Calculations on the In₀.₂₅Al₀.₄₃₇₅Ga₀.₃₁₂₅N–InAlN (In fraction 0.25) heterointerface, coherently strained to (0001)-oriented GaN with HSE06+SOC yield a calculated bandgap of In₀.₂₅Al₀.₄₃₇₅Ga₀.₃₁₂₅N of 2.881 eV and a calculated bandgap of In₀.₂₅Al₀.₇₅N of 3.569 eV.